Computed values

hafnium niobium carbide (HfNb₂C₃) (P3̄m1); PBEsol with the coupling to phonons; linear specific heat coefficient: 6.21 mJ/(mol K²)
ZrNbCN (P4/nmm); PBEsol with the coupling to phonons; linear specific heat coefficient: 7.16 mJ/(mol K²)
Mo2GaC MAX phase (P63/mmc); PBEsol with the coupling to phonons; linear specific heat coefficient: 9.00 mJ/(mol K²)
NaCl-type scandium monoselenide; PBEsol with the coupling to phonons; linear specific heat coefficient: 5.32 mJ/(mol K²)
Mo-Tc compound Mo₇Tc (P4/mmm); PBEsol with the coupling to phonons; linear specific heat coefficient: 29.24 mJ/(mol K²)
Li-Ag-Ga compound Li₂Ag₇Ga₃ (I4/mmm); PBEsol with the coupling to phonons; linear specific heat coefficient: 11.50 mJ/(mol K²)